Simulation summary

W2Rb3O8 (No. 15)
functional: r²SCAN
cell volume (52 atoms): 1038 Å³

Hf2(PO4)2(SeO4) (Pc)
functional: r2SCAN+rVV10
conventional cell volume: 975.1 Å³
number of formula units Z: 4
volume per atom: 14.34 Å³

BeMgPH (No. 156)
functional: HSE
conventional cell volume (4 atoms): 47.86 Å³
volume per atom: 11.97 Å³

monoclinic fergusonite NbLuO4
functional: r²SCAN
cell volume V: 284.6 Å³
number of atoms in the cell: 24

Pd2La3O7 (No. 139)
functional: r²SCAN
unit cell volume: 331.4 Å³
number of formula units Z: 2

Ni4HfAs4 (No. 11)
functional: r2SCAN+rVV10
unit cell volume (18 atoms): 268.9 Å³

Li6Be3B4O12 (No. 2)
functional: r²SCAN
cell volume (Z = 2): 426.5 Å³
volume per atom: 8.530 Å³

Pt2Al3 (No. 164)
functional: EAM (force field)
cell volume V: 82.01 Å³
number of atoms in the cell: 5

LaSbTe3 (No. 160)
functional: r2SCAN+rVV10
unit-cell volume (hexagonal axes, 15 atoms): 537.2 Å³

MgOsP2 (R3m)
functional: SevenNet-l3i5 (machine-learned potential)
unit cell volume (hexagonal axes): 248.9 Å³
number of atoms in the cell: 12
volume per atom: 20.74 Å³

Cd3STe2 (Imm2)
functional: PET-OMat-S (machine-learned potential)
unit cell volume: 391.5 Å³
number of atoms in the cell: 12

Ir3V (No. 194)
functional: r²SCAN
volume of the unit cell (8 atoms): 110.2 Å³